When CaAlSiH (P3m1, trigonal) is calculated with r2SCAN, the maximum thickness-extensional electromechanical coupling coefficient k_t² is 7.6 %, the maximum longitudinal piezoelectric charge constant is 16.2 pC/N, the maximum longitudinal piezoelectric constant e_33 is 1.03 C m⁻², the maximum e31,f is 0.61 C m⁻², the highest longitudinal piezoelectric g coefficient is 79.9 mV m/N and the maximum energy harvesting figure of merit e31,f²/ε is 2.0 GPa.